First-principles data

formula & symmetry & method & remark & result \\
\hline
WMnSb2 & P-3m1, No. 164 & GGA-PBEsol & doubtful: it relaxed to a cell whose proportions differ from the given one's by over 8% & unit cell volume (4 atoms) 75.66 Å³ \\
copper(II) oxide & P4_2/mmc, No. 131 & RPBE & - & conventional cell volume 46.88 Å³; number of atoms in the cell 4; volume per atom 11.72 Å³ \\
Na2TaNbO6 & R3 & MACE-MPA-0+D3(BJ) (machine-learned potential) & - & volume of the conventional unit cell (hexagonal axes, 30 atoms) 363.1 Å³ \\
Zn2SeTe & P3m1, No. 156 & revPBE & - & cell volume 108.8 Å³; number of formula units Z 1; volume per atom 27.20 Å³ \\